formula; space group; method; result
KMoO2(PO4); Fddd; r²SCAN; "volume of the conventional unit cell 2137 Å³; number of formula units Z 16"
SrIrGe3; I4mm; PET-OMat-S (machine-learned potential); "volume of the conventional unit cell (Z = 2) 208.4 Å³; volume per atom 20.84 Å³"